| crystal | symmetry | functional | result |
|---|---|---|---|
| Mn2Se2O7 | C2 | r2SCAN+U+rVV10 | unit cell volume (Z = 2) 293.3 Å³ |
| cubic Sc2C (discandium carbide) | Fd-3m | r2SCAN | unit cell volume 848.2 Å³; number of formula units Z 16; volume per atom 17.67 Å³ |
| tetragonal CrVO4 (chromium vanadate) | I41md | SevenNet-0 (machine-learned potential) | unit cell volume 248.7 Å³; number of formula units Z 4; volume per atom 10.36 Å³ |
| monoclinic ordered In0.5Ga0.25Al0.25Se | C2 | LDA | unit cell volume 416.7 Å³; number of atoms in the cell 16 |
| orthorhombic NbTi3Si8 | Amm2 | SevenNet-0 (machine-learned potential) | unit cell volume 350.0 Å³; number of atoms in the cell 24 |
| SrTaNb2O6 | Amm2 | PBE | unit cell volume (20 atoms) 261.1 Å³ |
| L11 PdAg | R-3m | SevenNet-l3i5 (machine-learned potential) | unit cell volume (hexagonal axes) 99.53 Å³; number of formula units Z 3 |
| monoclinic ordered InAs0.5P0.5 | Cm | PET-OMat-S (machine-learned potential) | unit cell volume 224.3 Å³; number of atoms in the cell 8 |